With r2SCAN meta-GGA, we obtain for LaGaAl (No. 62) an average Bader charge of La of 1.27 e, an average Bader charge of Ga of -1.63 e and an average Bader charge of Al of 0.36 e.
Calculations on (SeBr3)(IBr2) (No. 2) with r²SCAN+rVV10 yield an average Bader charge of Se of 0.63 e, an average Bader charge of I of 0.24 e and an average Bader charge of Br of -0.17 e.
Calculations on Ba6RhAgAu (P-31c) with r2SCAN meta-GGA yield an average Bader charge of Ba of 0.86 e, an average Bader charge of Rh of -1.99 e, an average Bader charge of Ag of -1.54 e and an average Bader charge of Au of -1.60 e.
Calculations on Sr3Ir4Ge4 (No. 217) with r2SCAN meta-GGA yield an average Bader charge of Sr of 1.39 e, an average Bader charge of Ir of -1.07 e and an average Bader charge of Ge of 0.03 e.
With r2SCAN meta-GGA, we obtain for Sc10Sn3Te3 (P-62m) an average Bader charge of Sc of 1.25 e, an average Bader charge of Sn of -2.29 e and an average Bader charge of Te of -1.86 e.
Calculations on CaHf7O15 (P-1) with r2SCAN meta-GGA yield an average Bader charge of Ca of 1.61 e, an average Bader charge of Hf of 2.72 e and an average Bader charge of O of -1.38 e.
Calculations on Mg3Pd2AuIn3 (No. 189) with r2SCAN meta-GGA yield an average Bader charge of Mg of 1.58 e, an average Bader charge of Pd of -1.21 e, an average Bader charge of Au of -2.14 e and an average Bader charge of In of -0.06 e.
Calculations on Na3CrH7 (No. 8) with r2SCAN meta-GGA yield an average Bader charge of Na of 0.85 e, an average Bader charge of Cr of 1.24 e and an average Bader charge of H of -0.54 e.
Calculations on Tl2Pd2O7 (No. 227) with r2SCAN meta-GGA yield an average Bader charge of Tl of 1.65 e, an average Bader charge of Pd of 1.55 e and an average Bader charge of O of -0.92 e.
Calculations on Ba2Au2Sn (No. 15) with r2SCAN meta-GGA yield an average Bader charge of Ba of 1.25 e, an average Bader charge of Au of -0.95 e and an average Bader charge of Sn of -0.60 e.
Calculations on Cs4CaU3O12 (No. 229) with r2SCAN meta-GGA yield an average Bader charge of Cs of 0.84 e, an average Bader charge of Ca of 1.66 e, an average Bader charge of U of 2.97 e and an average Bader charge of O of -1.16 e.
Calculations on Ba2Mg4In3Al (P-4m2) with r2SCAN meta-GGA yield an average Bader charge of Ba of 1.20 e, an average Bader charge of Mg of 1.26 e, an average Bader charge of In of -2.04 e and an average Bader charge of Al of -1.30 e.